{"formula": "cubic carnegieite NaAlSiO₄", "case": "n-type conduction", "xc": "HSE06 with spin–orbit coupling", "maximum PF/τ at 300 K [×10¹⁰ W/(m K² s)]": 3.0, "maximum PF/τ at 600 K [×10¹⁰ W/(m K² s)]": 8.3, "maximum PF/τ at 900 K [×10¹⁰ W/(m K² s)]": 16}
{"formula": "SrPbHf2O6", "sg": "Imm2", "case": "on the lattice of BaPbHf2O6", "xc": "RS-DDH+SOC", "computed bandgap energy [eV]": 4.85}
{"formula": "Rb₂TaF₇", "sg": "Pmmn", "xc": "r²SCAN", "net magnetic moment μ [μ_B/atom]": 0.00}
{"formula": "Ca₂Ag₇AuP₄", "sg": "Pm", "case": "+2.4% biaxial strain in the (001) plane", "xc": "r²SCAN", "mean atomic volume [Å³/atom]": 19.2}